Calculated properties

We ran HSE06 on a lanthanum–tin defect pair (La_Hf–Sn_Hf) in monoclinic HfO2 and found that its spin magnetic moment in the +2 charge state is 3 μB, its spin magnetic moment in the 0 charge state is 1 μB, its spin magnetic moment in the -1 charge state is 0 μB and its spin magnetic moment in the -3 charge state is 0 μB.

We ran HSE06 on a lanthanum–phosphorus defect pair (La_Hf–P_Si) in zircon-type HfSiO4 and found that its spin magnetic moment in the +1 charge state is 1 μB, its spin magnetic moment in the 0 charge state is 0 μB and its spin magnetic moment in the -2 charge state is 0 μB.

When Sc on Zr's site next to interstitial F in monoclinic ZrO2 in P21/c is calculated with HSE06 (remark: Sc_Zr–F_i(0) can rearrange into a lower defect; the host may rearrange around Sc_Zr–F_i(0); Sc_Zr–F_i can rearrange into a lower defect), the spin magnetic moment in the 0 charge state is 0 μB.

When a gallium–fluorine defect pair (Ga_In–F_i) in c-In2O3 is calculated with HSE06 (remark: Ga_In–F_i can rearrange into a lower defect), the spin magnetic moment in the 0 charge state is 1 μB and the spin magnetic moment in the -1 charge state is 0 μB.

When a boron–tin defect pair (B_Si–Sn_Si) in α-quartz SiO2 in #154 is calculated with HSE06, the spin magnetic moment in the 0 charge state is 1 μB.

We ran HSE06 on a boron–fluorine defect pair (B_Ge–F_i) in zinc blende Si0.5Ge0.5 in #216 (an ordered alloy) (remark: B_Ge–F_i(0) can rearrange into a lower defect; B_Ge–F_i can rearrange into a lower defect) and found that its spin magnetic moment in the 0 charge state is 0 μB.

We ran HSE06 on C on N's site next to Ga on Al's site in wurtzite AlN in P63mc (remark: C_N–Ga_Al(+5) may not be converged) and found that its spin magnetic moment in the +5 charge state is 0 μB.

We ran HSE06 on a silicon–vacancy defect pair (Si_In–V_In) in CuAu-type In0.5Ga0.5As (an ordered alloy) (remark: another spin is within 0.1 eV) and found that its spin magnetic moment in the 0 charge state is 2 μB.

We ran HSE06 on a nitrogen–vacancy defect pair (N_O–V_Zn) in ZnGaInO4 in #10 (an ordered alloy) (remark: N_O–v_Zn(+2) can rearrange into a lower defect; the host may rearrange around N_O–v_Zn(+2); N_O–v_Zn can rearrange into a lower defect) and found that its spin magnetic moment in the +2 charge state is 1 μB.

We ran HSE06 on an aluminum–zinc defect pair (Al_Sn–Zn_Sn) in cassiterite (SnO2) (remark: the host may rearrange around Al_Sn–Zn_Sn(0)) and found that its spin magnetic moment in the 0 charge state is 1 μB.

We ran HSE06 on a carbon–vacancy defect pair (C_P–V_In) in zinc blende InP in #216 (remark: C_P–v_In(0) can rearrange into a lower defect; C_P–v_In can rearrange into a lower defect) and found that its spin magnetic moment in the 0 charge state is 0 μB.

We ran HSE06 on a cadmium–nitrogen defect pair (Cd_Ga–N_P) in cubic GaP and found that its spin magnetic moment in the -1 charge state is 0 μB.

When a tungsten–vacancy defect pair (W_Hf–V_O) in ordered Hf0.5Zr0.5O2 in #7 (an ordered alloy) is calculated with HSE06 (remark: some electrons of W_Hf–v_O(-3) may be the host's own), the spin magnetic moment in the -3 charge state is 1 μB.

We ran HSE06 on a chlorine–hydrogen defect pair (Cl_S–H_i) in tungstenite (WS2) in #194 and found that its spin magnetic moment in the +2 charge state is 0 μB, its spin magnetic moment in the 0 charge state is 0 μB and its spin magnetic moment in the -1 charge state is 1 μB.

We ran HSE06 on N vacancy in Si2N2O in Cmc21 (remark: v_N(0) can rearrange into a lower defect; v_N can rearrange into a lower defect) and found that its spin magnetic moment in the 0 charge state is 1 μB.

We ran HSE06 on a bismuth–germanium defect pair (Bi_Si–Ge_Si) in diamond cubic Si and found that its spin magnetic moment in the +1 charge state is 0 μB.